Calculated properties

compound & symmetry & functional & result \\
\hline
Pt$_{3}$NbSe$_{2}$Te$_{6}$ & P3m1 & rVV10 & volume of the unit cell 313.4 Å³; number of atoms in the cell 12; volume per atom 26.12 Å³ \\
Mg6CdO7 & R-3m & PET-MAD-S 1.6 (machine-learned potential) & volume of the unit cell (hexagonal axes, 42 atoms) 412.0 Å³ \\
Cu$_{2}$BiS$_{3}$ & P2$_{1}$/c & PET-OMat-S (machine-learned potential) & volume of the unit cell 530.6 Å³; number of formula units Z 4 \\
HfZr3O8 & C222 & r²SCAN & volume of the unit cell 342.4 Å³; number of atoms in the cell 24 \\
Zr$_{4}$MnRh$_{3}$ & P4/mmm & MACE-MPA-0 (machine-learned potential) & volume of the unit cell 140.3 Å³; number of formula units Z 1 \\
Rb$_{10}$MoAs$_{14}$O$_{2}$S$_{2}$I$_{2}$ & P1 & r2SCAN+rVV10 & volume of the unit cell 1098 Å³; number of formula units Z 1 \\
N2S3Cl2 & P21 & r2SCAN+D4 & volume of the unit cell (14 atoms) 297.8 Å³ \\
BaMgTe$_{2}$ & I-42d & r2SCAN+rVV10 & volume of the unit cell 585.4 Å³; number of formula units Z 4 \\